## CaFe2Cu2Al8 (space group I4/mmm), random solid solution
DFT (r2SCAN) results
mixing energy: 10.2 meV/atom
interaction parameter of mixing Ω_mix: 0.133 eV per shared site
net magnetic spin moment μ_spin: 0.28 μ_B/atom
density: 4.23 g/cm3
(V − V_Vegard)/V_Vegard: -0.2 %

## Sr2MnCrO6 (space group Fm-3m)
r2SCAN+U results
4d-projected local density of states at the Fermi level per eV per strontium atom: 0.027
3d-projected local density of states at the Fermi level per eV per manganese atom: 0.017
3d-projected local density of states at the Fermi level per eV per chromium atom: 0.88
2p-projected local density of states at the Fermi level per eV per oxygen atom: 0.15

## half-Heusler FeTiTe, electrons as charge carriers
r2SCAN + SOC results
remark: The undoped crystal's own electrons and holes change the coefficient by 10 μV/K or more up to 10¹⁸ per cm³ at 900 K, and the second set's often at heavier doping and lower temperature too. Those values hang on the gap, and on giving electrons and holes the same relaxation time. r2SCAN usually makes a gap too narrow
Seebeck coefficient at 900 K and a carrier concentration of 1e+18 cm⁻³: -680 μV/K
Seebeck coefficient at 900 K and a carrier concentration of 1e+19 cm⁻³: -581 μV/K
Seebeck coefficient at 900 K and a carrier concentration of 1e+20 cm⁻³: -388 μV/K
Seebeck coefficient at 900 K and a carrier concentration of 1e+21 cm⁻³: -224 μV/K

## InAl2AsSb2 (space group P3m1)
MACE-MPA-0 (machine-learned potential) results
bulk modulus B0: 49 GPa